Calculated properties

HSE06 + spin-orbit coupling gives holes in Hg₄Te₂SeS in #121 a thermopower at room temperature for a doping level of 1e+18 cm⁻³ of 12 μV/K, a thermopower at room temperature for a doping level of 1e+19 cm⁻³ of 145 μV/K, a thermopower at room temperature for a doping level of 1e+20 cm⁻³ of 81 μV/K and a thermopower at room temperature for a doping level of 1e+21 cm⁻³ of 31 μV/K. r²SCAN + spin-orbit coupling gives holes in KCaBe₂B₂O₆F in #163 a thermopower at room temperature for a doping level of 1e+18 cm⁻³ of 758 μV/K, a thermopower at room temperature for a doping level of 1e+19 cm⁻³ of 560 μV/K, a thermopower at room temperature for a doping level of 1e+20 cm⁻³ of 361 μV/K and a thermopower at room temperature for a doping level of 1e+21 cm⁻³ of 161 μV/K. r²SCAN + spin-orbit coupling predicts that holes in AlBaLiF₆ in #14 (remark: The holes are so heavy that they may hop rather than move in bands, which the calculation assumes) has a thermopower at room temperature for a doping level of 1e+18 cm⁻³ of 844 μV/K, a thermopower at room temperature for a doping level of 1e+19 cm⁻³ of 646 μV/K, a thermopower at room temperature for a doping level of 1e+20 cm⁻³ of 448 μV/K and a thermopower at room temperature for a doping level of 1e+21 cm⁻³ of 249 μV/K. HSE06 + spin-orbit coupling predicts that electrons in cubic ZrO2 in Fm-3m has a thermopower at room temperature for a doping level of 1e+18 cm⁻³ of -553 μV/K, a thermopower at room temperature for a doping level of 1e+19 cm⁻³ of -356 μV/K, a thermopower at room temperature for a doping level of 1e+20 cm⁻³ of -169 μV/K and a thermopower at room temperature for a doping level of 1e+21 cm⁻³ of -50 μV/K.